| compound | space group | case | method | remark | net magnetization [Bohr magnetons per atom] |
|---|---|---|---|---|---|
| Ti5NbSn3 | P63/mcm | - | DFT-r2SCAN | - | 0.00 |
| Fe<sub>2</sub>InSc<sub>8</sub> | Imm2 | - | DFT-r2SCAN | - | 0.00 |
| Cs<sub>3</sub>F<sub>8</sub>NiRb<sub>3</sub> | R-3m | - | r2SCAN+U | - | 0.13 |
| Co<sub>4</sub>Ga<sub>2</sub>MgW | P4/mmm | - | DFT-r2SCAN | - | 0.32 |
| Hf2ZrN4 | C2/m | - | r2SCANh | - | 0.00 |
| Co2NiPtAl4 | Pmm2 | - | HISS | - | 0.29 |
| Fe<sub>2</sub>O<sub>5</sub> | C2/m | - | PBEsol+SOC | not the ground state | 0.53 |
| tetragonal KO2 | I4/mmm | - | DFT-PBE | - | 0.33 |
| Hf<sub>2</sub>NTi | Immm | - | r2SCAN+rVV10 | - | 0.00 |
| Y4ZnSb | F-43m | - | DFT-r2SCAN | - | 0.21 |
| TlIn2UI6 | R3 | - | r2SCAN+U | - | 0.30 |
| Cs<sub>2</sub>I<sub>4</sub>Mn | P2<sub>1</sub>/m | - | r2SCAN+U+rVV10 | - | 0.00 |
| Fe<sub>2</sub>Ir<sub>9</sub>Rh | P4/mmm | - | DFT-r2SCAN | - | 0.00 |
| AgCu<sub>8</sub>Pt<sub>3</sub> | - | thin film exposing the (001) face, approx. thickness: 13 Å, orientation: {111} (parent cubic basis), substitution: Co for outermost Cu | HISS | - | 0.40 |
| LaGaWO6 | R3 | - | DFT-r2SCAN | - | 0.00 |
| FePdZr<sub>4</sub> | P4/mmm | - | r2SCAN+rVV10 | - | 0.20 |
| Br<sub>7</sub>Cs<sub>3</sub>Ir | P4/mbm | - | r2SCAN+rVV10 | - | 0.00 |
| AuMgSb | F-43m | - | DFT-r2SCAN | - | 0.00 |
| AgFeLaMgO<sub>6</sub> | Pc | - | r2SCAN+U | - | 0.00 |
| CaCo<sub>4</sub>Mg | F-43m | uniaxial [001] strain of +1.5%, laterally clamped | N12 | - | 0.85 |
| Ca<sub>2</sub>O<sub>6</sub>TaYb | Pc | - | DFT-r2SCAN | - | 0.10 |
| AuLaO<sub>4</sub>Ru | Pmc2<sub>1</sub> | - | DFT-r2SCAN | - | 0.00 |
| Sc4FeRh | C2/c | - | DFT-r2SCAN | - | 0.00 |
| CsNi4As7 | R-3 | - | DFT-r2SCAN | - | 0.00 |